Simulation summary

| Compound | Symmetry | Case | Theory | Remark | Result |
|---|---|---|---|---|---|
| HgGeS | P3m1, #156 | - | DFT (LDA) | doubtful: it relaxed to a cell whose proportions differ from the given one's by over 8% | wavenumber of the lowest-lying optical phonon at the Brillouin zone centre (negative if imaginary) 28.97 cm⁻¹ |
| B4PAsSb2 | Pmm2, #25 | - | hybrid DFT (HSE06) | - | wavenumber of the lowest-lying optical phonon at the Brillouin zone centre (negative if imaginary) 115.8 cm⁻¹ |
| MgTiRuIr | F-43m, #216 | +2% (111) biaxial strain | DFT (r2SCAN) | - | wavenumber of the lowest-lying optical phonon at the Brillouin zone centre (negative if imaginary) 152.8 cm⁻¹ |
| RbPtO6I | P312, #149 | -0.8% (11-20) biaxial strain | DFT (r2SCAN) | - | wavenumber of the lowest-lying optical phonon at the Brillouin zone centre (negative if imaginary) 71.13 cm⁻¹; direction-averaged optical dielectric constant 3.718; direction-averaged n(0) 1.928 |
| In6P3SbAs2 | Cm | - | DFT-PBEsol | - | wavenumber of the lowest-lying optical phonon at the Brillouin zone centre (negative if imaginary) 32.40 cm⁻¹ |
| YRhIn2 | Cmcm | - | HISS | - | wavenumber of the lowest-lying optical phonon at the Brillouin zone centre (negative if imaginary) 85.06 cm⁻¹ |
| NiPtAg2O4 | P2/m, #10 | uniaxial [010] strain of +3% | hybrid DFT (HSE06) | - | wavenumber of the lowest-lying optical phonon at the Brillouin zone centre (negative if imaginary) 28.46 cm⁻¹ |
| W3VSi4 | Pmmm, #47 | - | DFT-PBEsol | - | wavenumber of the lowest-lying optical phonon at the Brillouin zone centre (negative if imaginary) -135.4 cm⁻¹ |